crystal; symmetry; method; result
NiAu2Zn; Fm-3m; r2SCAN; DOS at the Fermi level (SOC included) 0.45 per eV per atom
Sr4Bi2N; I4/mmm; r2SCAN+rVV10; DOS at the Fermi level (SOC included) 0.54 per eV per atom
YPt2In; P63/mmc; r2SCAN; DOS at the Fermi level (SOC included) 0.56 per eV per atom
La5Sn4; Pnma; r2SCAN; DOS at the Fermi level (SOC included) 0.33 per eV per atom
Pd2PtAl; Fmmm; r2SCAN; DOS at the Fermi level (SOC included) 0.55 per eV per atom
La4PtAsTe2; P2/m; r2SCAN+rVV10; DOS at the Fermi level (SOC included) 0.65 per eV per atom
La2NiHfS5; Cmc21; r2SCAN; "DOS at the Fermi level (SOC included) 0.06 per eV per atom; cohesive energy including spin-orbit coupling 5.64 eV per atom"
Au3In2Ga; Cmcm; r2SCAN; DOS at the Fermi level (SOC included) 0.33 per eV per atom